Computed values

1. AlScO₃ (space group P2₁/m): PET-OMat-S (machine-learned potential) cell volume 110.7 Å³, number of formula units Z 2
2. In4GaAs5 (space group R-3m): r²SCAN cell volume V (hexagonal axes) 664.7 Å³, number of atoms in the cell 30, volume per atom 22.16 Å³
3. Sr₁₀Bi₄O₃ (space group I4/mmm): r2SCAN+rVV10 conventional cell volume (34 atoms) 984.6 Å³, volume per atom 28.96 Å³
4. KI (space group Cmcm): PBEsol unit cell volume (Z = 4) 322.9 Å³
5. C49 TiGe₂: r²SCAN unit-cell volume 192.8 Å³, number of atoms in the cell 12
6. SnAsBr (space group P-3m1): r2SCAN+rVV10 unit cell volume (Z = 2) 190.1 Å³
7. YTi₃Se (space group P4/nmm): optB86b-vdW volume of the conventional unit cell 187.3 Å³, number of formula units Z 2
8. Zr3Be4Si2 (space group P-62m): r²SCAN conventional cell volume (9 atoms) 128.2 Å³, volume per atom 14.24 Å³